DFT results

formula; space group; theory; result
Si3Se4; C2/m; r²SCAN; "unit cell volume 295.7 Å³; number of atoms in the cell 14"
BaTi2Se5; I4/mmm; r²SCAN; "cell volume V 457.4 Å³; number of atoms in the cell 16"
Hg4SeS3; P-43m; PBEsol+D3(BJ); volume of the conventional unit cell (8 atoms) 205.4 Å³
LiZrPdIn; P4/nmm; PBEsol; "volume of the conventional unit cell 144.2 Å³; number of atoms in the cell 8"